DFT results

[r²SCAN+rVV10 with HSE06 band edges] hexagonal Ti(0001) deposited on cubic K2Te(111) (remark: this method failed a lab check: a barrier's change between two metals on one substrate): Schottky barrier height for electrons = -0.131 eV, Schottky barrier height for holes = 2.91 eV
[r²SCAN+rVV10 and r²SCAN] Cd2TeSe [P-4m2]: C11 = 71.8 GPa, C12 = 30.5 GPa, C13 = 42.6 GPa, C33 = 57.4 GPa, C44 = 19.4 GPa, C66 = 8.1 GPa
[r2SCAN] Ba2PdPt [P21/m]: interband contribution to ε_2 at 3 eV = 12, interband contribution to ε_2 at 5 eV = 5.0
[AM05+SOC] TiV3 [P4/mmm], fixed TiNb3 cell: density of states N(E) averaged over approximately E_F ± 0.2 eV = 2.315 states/eV per atom, largest local magnetic moment (spin contribution) = 0.787 μ_B, magnitude of the largest atomic orbital magnetic moment = 0.016 μ_B
[r²SCAN+rVV10 and r²SCAN] Al2TeSe4 [I4/m]: wavenumber ν̃ of the most intense IR line = 341 cm-1, I_IR of the strongest band = 1306 km/mol, total infrared intensity = 3089 km/mol, frequency of the highest polar LO mode = 402 cm-1
[r²SCAN+U, with HSE06's ε∞] β-VTeO4 [P21/c]: frequency of the highest optical mode at the Γ point (LO–TO splitting included) = 1020 cm-1, greatest of the three principal refractive indices = 2.11
[r2SCAN] Ti2NiPtCu2Al2 [P-4m2]: mean Bader charge on titanium atoms = 1.43 e, mean Bader charge on nickel atoms = -1.70 e, mean Bader charge on platinum atoms = -2.59 e, mean Bader charge on copper atoms = -0.83 e, mean Bader charge on aluminum atoms = 1.54 e
[r²SCAN+rVV10] HoCuTeS [P3m1] (remark: 4f moments left out): magnetic moment per atom = 0.0 μ_B/atom
[MACE-MPA-0 (machine-learned potential)] V2W3C5 [Amm2]: minimum optical phonon frequency ω_min at the Γ point (imaginary modes negative) = 120.5 cm-1
[r²SCAN+rVV10] C11H13NO [P21]: principal EFG component V_zz at the O site = -13.4 ×10²¹ V/m², quadrupole asymmetry parameter for oxygen = 0.53, modulus of the oxygen nuclear quadrupole coupling e²Qq/h = 8.31 MHz, frequency of the uppermost O NQR line = 2.37 MHz, principal EFG component V_zz at the N site = -6.14 ×10²¹ V/m², quadrupole asymmetry parameter for nitrogen = 0.30
[r2SCAN] Gd2Hf2O7 [Fd-3m]: magnetic moment per atom = 0.0 μ_B/atom
[r²SCAN+rVV10] C6H9ClN2 [P-1]: electron effective mass m* = 2.00 m_e
[r2SCAN] Hf2Rh3Ir3 [Pmmm]: quadrupole asymmetry parameter for hafnium = 0.97
[r2SCAN] Au2NiGa [P4/mmm], on the lattice of Ir2NiGa: minimum optical phonon frequency ω_min at the Γ point (imaginary modes negative) = -46.15 cm-1
[r²SCAN with spin–orbit coupling] MgCrF5 [P21/c]: spin-only magnetisation = 0.42 T
[r²SCAN+rVV10] hexagonal ZnIn2S4 [P-3m1]: hole effective mass in the ab plane = 2.0 m_e, hole eff. mass (c direction) = 37 m_e